- HgPbSe2 [P-4m2], +1% biaxial strain in the (110) plane: M11 calculated direct band gap 5.123 eV
- NaAlSiTe4 [I-4]: r²SCAN calculated direct band gap 2.158 eV
- LuZn2SbO6 [R3]: HSE06 calculated direct band gap 4.078 eV, directional harmonic mean hole mass ⟨1/mh*⟩⁻¹ 2.809 m₀
- La3Al15Hf5O37 [Cc]: r²SCAN+D3(BJ) (remark: doubtful: the cell isn't fully relaxed) calculated direct band gap 4.530 eV